Computed values

compound  symmetry  system  theory  remark  result
CoZrB glass (atomic ratio Co:Zr:B = 73:15:12)  -  -  r2SCAN  a learned potential made the glass  vibrational entropy at 300 K 3.44 k_B per atom; zero-point energy 41.5 meV/atom
intermetallic Mg3Rh4Zn  #166  -  r2SCAN  -  energy above hull 2 meV/atom; cohesive energy 4.01 eV/atom; states at Fermi level 0.47 per eV per atom; unenhanced Sommerfeld coefficient 8.80 mJ/(mol K²); density 7.97 g/cm³
AuAl alloyed with Pb at 6 of 12 Al positions  -  -  r2SCAN  it fails the test of stability  volume change on forming from the elements 2.72 %; heat of formation -0.2245 eV/atom; energy above competing phases 0.0265 eV/atom
intermetallic ScMgGa2  #123  -  r2SCAN  -  energy above hull 0.0 meV/atom; cohesive energy 3.35 eV/atom; states at Fermi level 0.27 per eV per atom; unenhanced Sommerfeld coefficient 2.56 mJ/(mol K²); density 4.83 g/cm³
intermetallic Ru5IrGa6  #71  -  r2SCAN  -  energy above hull 5 meV/atom; cohesive energy 5.00 eV/atom; states at Fermi level 0.80 per eV per atom; unenhanced Sommerfeld coefficient 22.4 mJ/(mol K²); density 11.43 g/cm³; formation energy with spin-orbit coupling -0.363 eV/atom
cobalt monoaluminide (CoAl)  #59  -  PBEsol+DMFT  -  electronic heat capacity coefficient γ 6.552 mJ/(mol K²)
intermetallic Pd4PtAgAu2  #123  -  r2SCAN  -  energy above hull 28 meV/atom; cohesive energy 4.04 eV/atom; states at Fermi level 0.82 per eV per atom; unenhanced Sommerfeld coefficient 15.52 mJ/(mol K²); density 14.71 g/cm³; formation energy with spin-orbit coupling -0.070 eV/atom
intermetallic Ag2PdSn  #123  -  PBEsol+DMFT  -  electronic heat capacity coefficient γ 3.320 mJ/(mol K²)
lanthanum zinc carbide (LaZnC)  #12  -  a learned potential, harmonic, at constant volume, without any electrons' part, on a structure that the potential relaxed and DFT didn't  -  harmonic heat capacity at 298 K by a learned potential 65.1 J/(mol K)
copper zinc silicide (Cu6Zn3Si)  #11  -  r2SCAN  -  energy above hull 49 meV/atom; cohesive energy 3.30 eV/atom; states at Fermi level 0.26 per eV per atom; unenhanced Sommerfeld coefficient 6.0 mJ/(mol K²); density 8.25 g/cm³
CuHTe  #2  -  r2SCAN+rVV10  -  energy above hull 18 meV/atom; cohesive energy 3.02 eV/atom; states at Fermi level 0.22 per eV per atom; unenhanced Sommerfeld coefficient 1.56 mJ/(mol K²); density 5.65 g/cm³; formation energy with spin-orbit coupling -0.027 eV/atom
Na4Al3Ge3O12Br sodalite  -  -  r2SCAN  -  vibrational entropy (50 K) 44 J/(mol K); vibrational entropy (100 K) 138 J/(mol K); vibrational entropy (200 K) 324 J/(mol K); vibrational entropy (298 K) 476 J/(mol K); vibrational entropy (600 K) 807 J/(mol K); vibrational entropy (1000 K) 1083 J/(mol K)
intermetallic AgIn2Ga9  #123  -  r2SCAN  -  energy above hull 137 meV/atom; cohesive energy 2.65 eV/atom; states at Fermi level 0.38 per eV per atom; unenhanced Sommerfeld coefficient 10.8 mJ/(mol K²); density 6.78 g/cm³
TiHg  P4/mmm  -  r2SCAN  -  energy above hull 0.0 meV/atom; cohesive energy 2.70 eV/atom; states at Fermi level 0.67 per eV per atom; unenhanced Sommerfeld coefficient 3.16 mJ/(mol K²); density 11.09 g/cm³; formation energy with spin-orbit coupling -0.197 eV/atom
PtVMoS6  Cm  on the lattice of PtVMoSe6  PBEsol+DMFT  -  electronic heat capacity coefficient γ 10.296 mJ/(mol K²)
cesium protactinium neptunium selenide (Cs2Pa2NpSe6)  #12  -  r2SCAN+rVV10  -  energy above hull 38 meV/atom; cohesive energy 4.97 eV/atom; states at Fermi level 0.28 per eV per atom; unenhanced Sommerfeld coefficient 7.2 mJ/(mol K²); density 6.01 g/cm³; formation energy with spin-orbit coupling -1.638 eV/atom